Computed values

* 2H-tungsten disulfide, ε_biax = -0.75% in the (0001) plane: r2SCAN+D3(BJ) energy relative to the unstrained cell 2.112 meV/atom, mean in-plane stress, positive in tension -2.416 GPa
* tetragonal Fr5CuO2Te [P4/mmm], ε_biax = -1% in the (110) plane: r2SCAN+D3(BJ)-ATM energy relative to the unstrained cell 0.802 meV/atom, mean in-plane stress, positive in tension -0.330 GPa
* orthorhombic Ca3SiO [Imma], ε_biax = -1% in the (001) plane: PET-MAD-S 1.6 (machine-learned potential) energy relative to the unstrained cell 1.923 meV/atom, mean in-plane stress, positive in tension -1.520 GPa
* LiTlZrF6 [P312], -1.5% biaxial strain in the (0001) plane: BEEF-vdW energy relative to the unstrained cell 1.739 meV/atom, mean in-plane stress, positive in tension -0.797 GPa
* orthorhombic ordered Ge0.25Si0.75 [Pmma], -1% uniaxial strain parallel to [100]: Tersoff (force field) energy relative to the unstrained cell 0.908 meV/atom, uniaxial stress, positive in tension -1.392 GPa
* Sr3CaSe4 [Pm-3m], +1.12% shear strain between [110] and [001]: PBEsol energy relative to the unstrained cell 0.243 meV/atom, shear stress 0.250 GPa
* Cu2ZnO4 [I41/a], -2.4% biaxial strain in the (001) plane: r2SCAN energy relative to the unstrained cell 10.91 meV/atom, mean in-plane stress, positive in tension -7.695 GPa
* rhombohedral ordered MgHf0.5Ti0.5O3 [R3], +1.5% uniaxial strain parallel to [0001]: PBEsol energy relative to the unstrained cell 1.683 meV/atom, uniaxial stress, positive in tension 3.364 GPa
* La4PdO7 [C2/m], +0.5% uniaxial strain along [001]: PET-OMAD-S (machine-learned potential) energy relative to the unstrained cell 0.167 meV/atom, uniaxial stress, positive in tension 0.652 GPa
* tetragonal Ca3ScAu4 [P4/mmm], ε_biax = -4.5% in the (001) plane: PET-MAD-S 1.6 (machine-learned potential) energy relative to the unstrained cell 28.01 meV/atom, mean in-plane stress, positive in tension -4.407 GPa
* orthorhombic LiMgIr4Sn4 [Pmm2], ε_biax = -0.75% in the (001) plane: PET-MAD-S 1.6 (machine-learned potential) energy relative to the unstrained cell 1.157 meV/atom, mean in-plane stress, positive in tension -1.371 GPa
* tetragonal Li5PS [P4/mmm], -0.8% uniaxial strain parallel to [001]: PBEsol energy relative to the unstrained cell 0.167 meV/atom, uniaxial stress, positive in tension -0.482 GPa
* tetragonal ordered AlP0.25As0.5Sb0.25 [P-42m], +2.4% uniaxial strain parallel to [110]: PBEsol energy relative to the unstrained cell 4.012 meV/atom, uniaxial stress, positive in tension 2.260 GPa
* monoclinic CdSbO2F [P21/m], ε_biax = -0.5% in the (100) plane: r2SCAN+D3(BJ) energy relative to the unstrained cell 0.351 meV/atom, mean in-plane stress, positive in tension -0.727 GPa
* triclinic copper metavanadate [P-1], ε_biax = -0.8% in the (001) plane: PET-OMat-S (machine-learned potential) energy relative to the unstrained cell 0.511 meV/atom, mean in-plane stress, positive in tension -0.771 GPa
* rhombohedral InAu2Sb [R-3m], +2.4% uniaxial strain parallel to [1-100]: PBEsol (remark: doubtful) energy relative to the unstrained cell 0.019 meV/atom
* Ir8Te5S7 [P1], -1.2% biaxial strain in the (001) plane: PBEsol energy relative to the unstrained cell 5.576 meV/atom, mean in-plane stress, positive in tension -4.030 GPa
* orthorhombic BaSe2Mo2O11 [Cmc21], ε_biax = +1.5% in the (010) plane: PET-MAD-S 1.6 (machine-learned potential) energy relative to the unstrained cell 2.264 meV/atom, mean in-plane stress, positive in tension 1.570 GPa
* monoclinic Ti12FeCo3 [C2/m], -3% equibiaxial strain in (001), other strain components zero: EAM (force field) energy relative to the unstrained cell 28.24 meV/atom, mean in-plane stress, positive in tension -10.09 GPa
* Co4Ni3Ga [I4/mmm], +1% biaxial strain in the (001) plane, other dimensions held: PBEsol (remark: doubtful) energy relative to the unstrained cell 3.077 meV/atom
* brownmillerite Sr2In2O5 [Ima2], -1.6% uniaxial strain parallel to [100]: PBEsol energy relative to the unstrained cell 1.274 meV/atom, uniaxial stress, positive in tension -1.648 GPa
* tetragonal Ni8Zn [I4/mmm], +2% [110] uniaxial strain, lateral dimensions fixed: PET-OMat-S (machine-learned potential) energy relative to the unstrained cell 3.367 meV/atom, uniaxial stress, positive in tension 4.811 GPa
* MgCN2 [R-3m], +1.5% biaxial strain in the (0001) plane: r2SCAN energy relative to the unstrained cell 2.315 meV/atom, mean in-plane stress, positive in tension 2.634 GPa
* orthorhombic VPd2 [Immm], -0.8% uniaxial strain parallel to [001]: PET-MAD-S 1.6 (machine-learned potential) energy relative to the unstrained cell 0.460 meV/atom, uniaxial stress, positive in tension -1.314 GPa
* BeTe [F-43m], +2.25% shear strain between [110] and [001]: MACE-MPA-0 (machine-learned potential) energy relative to the unstrained cell 1.882 meV/atom, shear stress 1.156 GPa
* hexagonal KIF2 [P63/mmc], ε_biax = -3% in the (10-10) plane: WC energy relative to the unstrained cell 4.762 meV/atom, mean in-plane stress, positive in tension -1.016 GPa
* GaAl2N2P [Cm], +1.2% biaxial strain in the (100) plane: PET-OMat-S (machine-learned potential) energy relative to the unstrained cell 3.487 meV/atom, mean in-plane stress, positive in tension 3.298 GPa
* trigonal ordered Ga0.75Al0.25P0.25As0.75 [P3m1], ε_biax = +2% in the (10-10) plane: GFN1-xTB (tight binding) energy relative to the unstrained cell 6.467 meV/atom, mean in-plane stress, positive in tension 2.250 GPa
* cubic Rb2SiH6 [Fm-3m], ε_biax = -1% in the (111) plane: PET-OMAD-S (machine-learned potential) energy relative to the unstrained cell 0.325 meV/atom, mean in-plane stress, positive in tension -0.368 GPa
* WGe [P213], -4.5% uniaxial strain along [111], other dimensions held: SevenNet-l3i5 (machine-learned potential) energy relative to the unstrained cell 28.71 meV/atom, uniaxial stress, positive in tension -14.09 GPa
* cubic boron nitride, +2% uniaxial strain parallel to [001]: r2SCAN+D3(BJ) energy relative to the unstrained cell 5.574 meV/atom, uniaxial stress, positive in tension 15.36 GPa
* tetragonal Pb4SnSe3Te2 [I4mm], ε_biax = +1% in the (001) plane: PET-OMAD-S (machine-learned potential) energy relative to the unstrained cell 2.232 meV/atom, mean in-plane stress, positive in tension 1.151 GPa